Simulation summary

In the lab, Sn (A5, I41/amd) shows a density of 7.3 g/cm³ (298 K). DFT-r2SCAN gives lonsdaleite-type tin a mass density of 5.577 g cm⁻³, a nearest-neighbor distance averaged over all atoms of 2.839 Å, a unit-cell edge length a of 4.628 Å, a c of 7.622 Å and a mean distance between the tin site and the 4 closest atoms of 2.842 Å. DFT-r2SCAN predicts that trigonal TaNbC [No. 156] has a mass density of 11.33 g cm⁻³, an E_compound − E_competing phases of -3 meV/atom, a crystal binding energy relative to isolated atoms of 7.98 eV per atom and an electronic density of states at the Fermi level N(EF) of 0.23 per eV per atom. DFT-PBE predicts that rhombohedral RbAlPCl7 [No. 146] has a mass density of 1.66 g cm⁻³, an E_compound − E_competing phases of 33 meV/atom and a crystal binding energy relative to isolated atoms of 3.13 eV per atom. DFT-r2SCAN gives RbTaS3 [Cmc21] a mass density of 4.11 g cm⁻³ and a crystal binding energy relative to isolated atoms of 4.83 eV per atom. DFT-PBE gives orthorhombic LaBiMn2O6 [No. 44] a mass density of 7.54 g cm⁻³, an E_compound − E_competing phases of 71 meV/atom, a crystal binding energy relative to isolated atoms of 5.33 eV per atom and an electronic density of states at the Fermi level N(EF) of 0.12 per eV per atom. DFT-r2SCAN gives Si2PH [Pnma] a mass density of 1.97 g cm⁻³, an E_compound − E_competing phases of 35 meV/atom and a crystal binding energy relative to isolated atoms of 3.82 eV per atom. r²SCAN+rVV10 gives monoclinic BiAu2InO4 [No. 15] a mass density of 10.00 g cm⁻³ and a crystal binding energy relative to isolated atoms of 4.00 eV per atom. DFT-r2SCAN predicts that orthorhombic MnCu [No. 62] has a mass density of 7.62 g cm⁻³, a crystal binding energy relative to isolated atoms of 3.62 eV per atom and an electronic density of states at the Fermi level N(EF) of 0.38 per eV per atom.